First-principles data

* Ru2Cu3 in R-3m: DFT (PBEsol) unit cell volume (hexagonal axes, Z = 3) 186.5 Å³